Computed values

Co<sub>2</sub>Si<sub>3</sub> in P-3m1 by PBEsol => room-temperature resistivity 22.9 μΩ cm
Ni<sub>2</sub>GaGe in P6<sub>3</sub>/mmc by PBEsol => room-temperature resistivity 13.6 μΩ cm
NbN in Cm, on the lattice of WN by PBEsol => room-temperature resistivity 33.5 μΩ cm; vs observed: unstrained NbN (phase not stated): resistivity 78 μΩ cm
VNiSi in C2/m by r2SCAN => room-temperature resistivity 46.2 μΩ cm
HoPtAs in P6<sub>3</sub>/mmc by r2SCAN => room-temperature resistivity 45.0 μΩ cm
MnNi<sub>4</sub> in Immm by PBEsol => room-temperature resistivity 26.0 μΩ cm
TaVWSi<sub>6</sub> in Fmm2 by PBEsol => room-temperature resistivity 13.1 μΩ cm
Ca<sub>2</sub>Pt<sub>3</sub>CuSi<sub>4</sub> in P-4m2 by PBEsol with spin–orbit coupling => room-temperature resistivity 31.0 μΩ cm
SmCoSb<sub>2</sub> in P4/nmm by PBEsol => room-temperature resistivity 39.0 μΩ cm
ZrTa<sub>2</sub>Al<sub>4</sub> in I4/mmm by r2SCAN => room-temperature resistivity 38.0 μΩ cm
Ag<sub>3</sub>Sn in Pm-3m by r2SCAN => room-temperature resistivity 8.1 μΩ cm; vs observed: Ag3Sn (Cu3Ti type (oP8), Pmmn): resistivity 12.5 μΩ cm
Nb<sub>3</sub>B<sub>4</sub> in Immm by r2SCAN => room-temperature resistivity 9.9 μΩ cm; vs observed: resistivity 34 μΩ cm (298 K)
rock-salt YSb in Fm-3m by r2SCAN => room-temperature resistivity 24.0 μΩ cm
Fe<sub>5</sub>Co<sub>3</sub> in P4/mmm by PBEsol => room-temperature resistivity 2.5 μΩ cm
TaTiMo<sub>2</sub> in C2/m, at the lattice parameters of TaWMo<sub>2</sub> by r2SCAN => room-temperature resistivity 17.2 μΩ cm
Pd<sub>2</sub>AgCd in I4/mmm by PBEsol => room-temperature resistivity 2.1 μΩ cm